Computed values

With PET-OMAD-S (machine-learned potential), we obtain for B2CS [I-42d, no. 122] an entropy at 298.15 K of 28.352 J/(mol K).
With DFT (r2SCAN), we obtain for Sr2BiI [R-3m, no. 166] an entropy at 298.15 K of 205.96 J/(mol K).
With DFT (PBEsol), we obtain for La2AsS [P4/mmm] an entropy at 298.15 K of 144.28 J/(mol K).
With DFT (r2SCAN), we obtain for CdAlBiSe [R3m, no. 160] an entropy at 298.15 K of 160.88 J/(mol K).